Computed values

Formula & Symmetry & Theory & Result \\
\hline
HgCd2Se3 & Cc & r2SCAN+rVV10 & theoretical Eg^dir 0.43 eV \\
Mg2Al2Se5 & P-3m1 & r2SCAN+rVV10 & theoretical Eg^dir 1.82 eV \\
Rb2Pb2O3 & I213 & r²SCAN & theoretical Eg^dir 2.18 eV; theoretical fundamental gap including spin–orbit effects 1.50 eV \\
ZrNbO4F & P2221 & HSE & theoretical Eg^dir 4.74 eV; theoretical fundamental gap including spin–orbit effects 4.69 eV \\